First-principles data

| Compound | Space group | Case | Method | Remark | Result |
|---|---|---|---|---|---|
| BaPdS<sub>2</sub>O<sub>8</sub> | C2/m | Pd vacancy (V<sub>Pd</sub>) | r²SCAN with HSE06 band edges | further charges may be stable | unpaired-electron count n<sub>unp</sub> at a net charge of -1 1; unpaired-electron count n<sub>unp</sub> at a net charge of -2 0.00 |
| AgZn2GaO4 | I-42m | Mg on Ga's site | r²SCAN with HSE06 band edges | further charges may be stable | unpaired-electron count n<sub>unp</sub> at a net charge of 0 1; unpaired-electron count n<sub>unp</sub> at a net charge of -1 0.00 |
| Ag<sub>10</sub>Si<sub>4</sub>O<sub>13</sub> | P-1 | substitutional Al impurity at the Si site (Al<sub>Si</sub>), 2i site at (0.22, 0.58, 0.75) | r²SCAN with HSE06 band edges | further charges may be stable | unpaired-electron count n<sub>unp</sub> at a net charge of 0 1; unpaired-electron count n<sub>unp</sub> at a net charge of -1 0.00 |
| LaNbO4 | I41/a | interstitial La | r²SCAN with HSE06 band edges | - | unpaired-electron count n<sub>unp</sub> at a net charge of +3 0.00; unpaired-electron count n<sub>unp</sub> at a net charge of +2 1; unpaired-electron count n<sub>unp</sub> at a net charge of +1 2; unpaired-electron count n<sub>unp</sub> at a net charge of 0 1; unpaired-electron count n<sub>unp</sub> at a net charge of -2 1 |
| MgHf2O5 | Cmcm | Mg vacancy | r²SCAN with HSE06 band edges | - | unpaired-electron count n<sub>unp</sub> at a net charge of +3 1; unpaired-electron count n<sub>unp</sub> at a net charge of +2 0.00; unpaired-electron count n<sub>unp</sub> at a net charge of +1 1; unpaired-electron count n<sub>unp</sub> at a net charge of 0 0.00; unpaired-electron count n<sub>unp</sub> at a net charge of -1 1; unpaired-electron count n<sub>unp</sub> at a net charge of -2 0.00 |
| zinc blende InAs | - | substitutional Sr impurity at the In site (Sr<sub>In</sub>) | r²SCAN+rVV10 with HSE06 band edges | - | unpaired-electron count n<sub>unp</sub> at a net charge of 0 1; unpaired-electron count n<sub>unp</sub> at a net charge of -1 0.00 |
| InBiS<sub>3</sub> | P2<sub>1</sub>/m | S antisite on the Bi site (S<sub>Bi</sub>) | r²SCAN+rVV10 with HSE06 band edges | - | unpaired-electron count n<sub>unp</sub> at a net charge of +1 0.00; unpaired-electron count n<sub>unp</sub> at a net charge of 0 1; unpaired-electron count n<sub>unp</sub> at a net charge of -1 0.00 |
| V<sub>2</sub>MgAg<sub>2</sub>BaO<sub>8</sub> | P-3 | H at an interstitial site (H<sub>i</sub>) | r²SCAN with HSE06 band edges | - | unpaired-electron count n<sub>unp</sub> at a net charge of +1 0.00; unpaired-electron count n<sub>unp</sub> at a net charge of 0 1; unpaired-electron count n<sub>unp</sub> at a net charge of -1 0.00 |
| V<sub>2</sub>Zn<sub>4</sub>O<sub>9</sub> | P2<sub>1</sub> | vanadium vacancy (Vac<sub>V</sub>), 2a site at (0.14, 0.17, 0.0) | r²SCAN with HSE06 band edges | further charges may be stable | unpaired-electron count n<sub>unp</sub> at a net charge of +1 0.00; unpaired-electron count n<sub>unp</sub> at a net charge of 0 1; unpaired-electron count n<sub>unp</sub> at a net charge of -1 2; unpaired-electron count n<sub>unp</sub> at a net charge of -2 1; unpaired-electron count n<sub>unp</sub> at a net charge of -4 1; unpaired-electron count n<sub>unp</sub> at a net charge of -5 0.00 |
| HfS<sub>2</sub> | Fd-3m | substitutional N impurity at the S site (N<sub>S</sub>) | r²SCAN with HSE06 band edges | - | unpaired-electron count n<sub>unp</sub> at a net charge of +2 1; unpaired-electron count n<sub>unp</sub> at a net charge of +1 0.00; unpaired-electron count n<sub>unp</sub> at a net charge of -1 0.00 |
| Cd<sub>2</sub>HgSe<sub>3</sub> | Cc | Se antisite on the Cd site (Se<sub>Cd</sub>), 4a site at (0.5, 0.08, 0.5) | r²SCAN+rVV10 with HSE06 band edges | further charges may be stable | unpaired-electron count n<sub>unp</sub> at a net charge of +2 0.00; unpaired-electron count n<sub>unp</sub> at a net charge of +1 1; unpaired-electron count n<sub>unp</sub> at a net charge of 0 0.00 |
| chalcopyrite MgGeP<sub>2</sub> | - | Mg vacancy (V<sub>Mg</sub>) | r²SCAN with HSE06 band edges | - | unpaired-electron count n<sub>unp</sub> at a net charge of -2 0.00 |
| InIrZrMg | F-43m | substitutional B impurity at the In site (B<sub>In</sub>) | r²SCAN with HSE06 band edges | - | unpaired-electron count n<sub>unp</sub> at a net charge of 0 0.00; unpaired-electron count n<sub>unp</sub> at a net charge of -1 1 |
| 2H-MoS<sub>2</sub> | P6<sub>3</sub>/mmc | Al at an interstitial site (Al<sub>i</sub>) | r²SCAN+rVV10 with HSE06 band edges | further charges may be stable | unpaired-electron count n<sub>unp</sub> at a net charge of +3 0.00; unpaired-electron count n<sub>unp</sub> at a net charge of +2 1; unpaired-electron count n<sub>unp</sub> at a net charge of +1 0.00 |
| B-Nb<sub>2</sub>O<sub>5</sub> | C2/c | substitutional Si impurity at the Nb site (Si<sub>Nb</sub>) | r²SCAN with HSE06 band edges | - | unpaired-electron count n<sub>unp</sub> at a net charge of +3 2; unpaired-electron count n<sub>unp</sub> at a net charge of -1 0.00 |
| Au<sub>2</sub>BaO<sub>4</sub> | I4<sub>1</sub>/a | Au self-interstitial (Au<sub>i</sub>) | r²SCAN with HSE06 band edges | - | unpaired-electron count n<sub>unp</sub> at a net charge of +1 0.00; unpaired-electron count n<sub>unp</sub> at a net charge of 0 1 |